{"formula": "Ti(SeO₃)₂", "sg": "P2₁/c", "case": "temperature: 300", "xc": "Boltzmann equation in the hybrid HSE06", "orientation-averaged phonon thermal conductivity at room temperature calculated with the HSE06 hybrid functional [W/(m·K)]": 2.47, "smallest eigenvalue of κ_lat (HSE06, phonon BTE, T = 300 K) [W/(m·K)]": 2.01, "max/min LTC anisotropy at room temperature (DFT-HSE06 + BTE)": 1.59, "phonon ⟨Γ/ω⟩ at room temperature (HSE06, BTE) [%]": 3.11, "κC/(κP + κC) at room temperature (phonon BTE, HSE06) [%]": 15.66}